[hybrid DFT (HSE06)] La3AgSiS7 (space group P63), Si-on-S antisite defect, direct coordinates 0.09 0.26 0.52, Wyckoff symbol 6c: (2+/3+) thermodynamic transition level above the valence band edge = 0.54 eV, (2+/3+) thermodynamic transition level below the conduction band edge = 2.26 eV, (0/2+) thermodynamic transition level above the valence band edge = 1.58 eV, (0/2+) thermodynamic transition level below the conduction band edge = 1.22 eV, (-/0) thermodynamic transition level above the valence band edge = 2.17 eV, (-/0) thermodynamic transition level below the conduction band edge = 0.63 eV
[r2SCAN with HSE06 band edges] 3C-SiC (space group F-43m), Ru atom occupying a Si lattice site: (+/2+) thermodynamic transition level above the valence band edge = 0.37 eV, (+/2+) thermodynamic transition level below the conduction band edge = 1.86 eV, (0/+) thermodynamic transition level above the valence band edge = 1.04 eV, (0/+) thermodynamic transition level below the conduction band edge = 1.19 eV
[hybrid DFT (HSE06)] GaAl3Sb4 (space group P-43m), Ga vacancy (remark: further charges may be stable): (2-/-) thermodynamic transition level above the valence band edge = 0.62 eV, (2-/-) thermodynamic transition level below the conduction band edge = 0.51 eV
[hybrid DFT (HSE06)] α-Mg3As2, native As interstitial (remark: further charges may be stable): (2+/3+) thermodynamic transition level above the valence band edge = 0.46 eV, (2+/3+) thermodynamic transition level below the conduction band edge = 1.59 eV, (+/2+) thermodynamic transition level above the valence band edge = 0.48 eV, (+/2+) thermodynamic transition level below the conduction band edge = 1.57 eV, (0/+) thermodynamic transition level above the valence band edge = 0.74 eV, (0/+) thermodynamic transition level below the conduction band edge = 1.31 eV